Mo₄Cr₄Mn₄Si₂₃ (C2) was studied in r²SCAN, where its volumetric mass density equals 5.63 g/cc, its energy above the lowest-energy combination of other phases equals 74 meV per atom and its crystal binding energy relative to isolated atoms equals 4.74 eV per atom.
Cr₈Re (I4/mmm) was studied in r²SCAN, where its volumetric mass density equals 8.64 g/cc, its crystal binding energy relative to isolated atoms equals 3.87 eV per atom and its DOS at E_F equals 0.24 per eV per atom.